Simulation summary

Sr7CdGa16Te16Se16 (P2, No. 3), (1 0 0) surface plane by r2SCAN meta-GGA → E_surf 0.27 J m⁻²
Co2Cu5 (C2/m, No. 12), (1 0 0) surface plane, 4.1 Å film by DFT (PBEsol) → E_surf 2.10 J m⁻²
AuSn2Bi (R-3m, No. 166), (11-20) surface plane, 4.2 Å film by DFT (PBEsol) → E_surf 0.47 J m⁻²
Sc3Zr2N4 (R-3m), (0001) surface by r2SCAN meta-GGA → E_surf 1.51 J m⁻²
Zr4N5 (Cmcm, No. 63), (1 0 0) surface plane by r2SCAN meta-GGA → E_surf 2.52 J m⁻²
CaLa2Si2S2 (R-3m, No. 166), (10-17) surface plane by r2SCAN meta-GGA → E_surf 0.84 J m⁻²
C14H8N2O6U (P-1, No. 2), (1 0 1) surface plane, outermost layer a half-occupied layer of O2H2, subsurface 2 H by r²SCAN+rVV10 → E_surf 0.33 J m⁻²
Sr5Pd2In (I4/mcm, No. 140), (1 0 1) surface plane, outermost layer a half-occupied layer of Sr, subsurface Sr and Pd by r2SCAN meta-GGA → E_surf 0.57 J m⁻²
Sn3Te4 (R-3m, No. 166), (10-11) surface plane, outermost layer Te, subsurface Sn and Te by r²SCAN+rVV10 → E_surf 0.45 J m⁻²
TaWSi4 (P4/mmm, No. 123), (1 0 1) surface plane by r2SCAN meta-GGA → E_surf 2.25 J m⁻²
Rb2Sb4S7 (P-1, No. 2), (0 1 2) surface plane by r²SCAN+rVV10 (remark: perhaps lowered by a distortion) → E_surf 0.27 J m⁻²
Hf4TiN4 (I4/m, No. 87), (0 0 1) surface plane by r2SCAN meta-GGA → E_surf 1.64 J m⁻²
Zn2Co3IrS8 (R-3m), (10-10) surface, no spin by r2SCAN meta-GGA (remark: perhaps lowered by a distortion) → E_surf 1.18 J m⁻²
magnesium diiodide (P42/mnm, No. 136), (1 0 0) surface plane by r2SCAN meta-GGA → E_surf 0.09 J m⁻²
Mo3Te4 (R-3), (01-12) surface, ending in Te over half a plane of Te and Mo by r2SCAN meta-GGA → E_surf 0.37 J m⁻²
HfTiIr6 (P4/mmm, No. 123), (1 1 2) surface plane by r2SCAN meta-GGA → E_surf 2.68 J m⁻²
NbWGe4 (C2/m), (100) surface, 12.5 Å film by DFT (PBEsol) → E_surf 1.65 J m⁻²
Ba8Ag7CuTe8F8 (I-4m2), (100) surface by r²SCAN+rVV10 → E_surf 0.69 J m⁻²
BaZnCl4 (Pbcn), (001) surface, 3.4 Å film by PET-OMat-S+D3(BJ) (machine-learned potential) → E_surf 0.29 J m⁻²
KLiBr2 (Cmcm, No. 63), (0 1 0) surface plane, 7.2 Å film by HSE06 hybrid DFT → E_surf 0.21 J m⁻²
Pt5SnSi (P4/mmm, No. 123), (1 1 2) surface plane, outermost layer 2 Pt, subsurface PtSnSi by r2SCAN meta-GGA → E_surf 1.60 J m⁻²
BiSc3Te2 (Immm, No. 71), (1 0 5) surface plane by r2SCAN meta-GGA → E_surf 0.52 J m⁻²
BaMg2Bi2 (P-3m1, No. 164), (10-11) surface plane, outermost layer Mg, subsurface Bi by r²SCAN+rVV10 → E_surf 0.46 J m⁻²
ZrMoN2 (Pnma), (102) surface by r2SCAN meta-GGA → E_surf 2.15 J m⁻²
V5P3 (P63/mcm), (0001) surface by r2SCAN meta-GGA → E_surf 1.62 J m⁻²
PdAu3In2 (C2/m, No. 12), (0 0 1) surface plane, 8.9 Å film by HSE12s (remark: doubtful: it includes the strain energy of another functional's geometry) → E_surf 0.76 J m⁻²
RhNiP (P4/nmm, No. 129), (1 0 0) surface plane, 8.7 Å film by r²SCAN+rVV10 → E_surf 2.22 J m⁻²
K2NaScO3 (Cmme, No. 67), (0 1 0) surface plane by r2SCAN meta-GGA → E_surf 0.70 J m⁻²
PdAuSn (I4mm, No. 107), (1 1 0) surface plane, 7.5 Å film by HSE06 hybrid DFT (remark: doubtful: it includes the strain energy of another functional's geometry) → E_surf 0.57 J m⁻²
Sc3GeS2 (Immm, No. 71), (1 0 3) surface plane, outermost layer Sc3GeS2, subsurface Sc3GeS2 by r2SCAN meta-GGA → E_surf 0.72 J m⁻²
Ga7Al7BiAs13 (R3, No. 146), (41-50) surface plane by r2SCAN meta-GGA → E_surf 0.75 J m⁻²
ScSe2 (C2/m, No. 12), (0 0 1) surface plane, 15.7 Å film by HSE06 hybrid DFT → E_surf 0.32 J m⁻²